Calculated properties

crystal	space group	functional	result
Cs2HgS	No. 160	r2SCAN with spin-orbit coupling	conduction-band-edge spin splitting calculated with r²SCAN 280 meV; spin splitting at the top of the valence band with the r2SCAN meta-GGA 11 meV; valley splitting energy at the top of the valence band with the r2SCAN meta-GGA 11 meV
hafnium oxide	No. 29	r2SCAN with spin-orbit coupling	conduction-band-edge spin splitting calculated with r²SCAN 89 meV; single-axis spin fraction at the valence band edge in r²SCAN 93 %; spin splitting at the top of the valence band with the r2SCAN meta-GGA 1 meV; αR (VBM, r2SCAN) 0.08 eV Å; valley splitting energy at the top of the valence band with the r2SCAN meta-GGA 0.000 meV
Li2ZnGeTe4	No. 82	r2SCAN with spin-orbit coupling	conduction-band-edge spin splitting calculated with r²SCAN 5 meV; r²SCAN conduction-band-edge Rashba constant 0.16 eV Å; fraction of the CBM spin texture along a single axis (r2SCAN) 50 %; overall proportion of CBM spin polarization along one axis from r2SCAN 50 %; valley splitting energy at the top of the valence band with the r2SCAN meta-GGA 0.000 meV
half-Heusler lithium zinc arsenide	-	r2SCAN with spin-orbit coupling	conduction-band-edge spin splitting calculated with r²SCAN 0.000 meV; spin splitting at the top of the valence band with the r2SCAN meta-GGA 0.000 meV; r²SCAN valence-band split-off gap Δso 0.280 eV; r2SCAN k-linear spin-splitting coefficient at the CBM 0.00 eV Å; valley splitting energy at the top of the valence band with the r2SCAN meta-GGA 0.000 meV
Cu2Ga2Te3S	C2	r2SCAN with spin-orbit coupling	conduction-band-edge spin splitting calculated with r²SCAN 17 meV; r²SCAN conduction-band-edge Rashba constant 0.81 eV Å; fraction of the CBM spin texture along a single axis (r2SCAN) 71 %; overall proportion of CBM spin polarization along one axis from r2SCAN 71 %; valley splitting energy at the top of the valence band with the r2SCAN meta-GGA 0.000 meV
LuHSe2	No. 36	r2SCAN with spin-orbit coupling	conduction-band-edge spin splitting calculated with r²SCAN 8 meV; single-axis spin fraction at the valence band edge in r²SCAN 94 %; spin splitting at the top of the valence band with the r2SCAN meta-GGA 0.000 meV; αR (VBM, r2SCAN) 0.06 eV Å; valley splitting energy at the top of the valence band with the r2SCAN meta-GGA 0.000 meV
vacancy-ordered double perovskite cesium platinum iodide	-	r2SCAN with spin-orbit coupling	conduction-band-edge spin splitting calculated with r²SCAN 0.000 meV; spin splitting at the top of the valence band with the r2SCAN meta-GGA 0.000 meV; r2SCAN k-linear spin-splitting coefficient at the CBM 0.00 eV Å; VBM k-linear spin-splitting strength (r2SCAN+SOC) 0.00 eV Å